According to r2SCAN+U+rVV10, Cl6 Cu2 Np1 (P21/c, no. 14) has an energy above hull of 0.0 meV/atom, a density of 4.43 g/cm³ and a formation energy with spin-orbit coupling of -1.496 eV/atom.
According to LDA (VWN), Zn2 Zr1 (P63/mmc, no. 194) has a density of states within about 0.2 eV of the Fermi level of 0.337 states/eV per atom.